Calculated properties

Ni1 Pt2 S6 (space group P-31m) by r2SCAN+rVV10 -> sliding energy barrier 3.22 meV/Å^2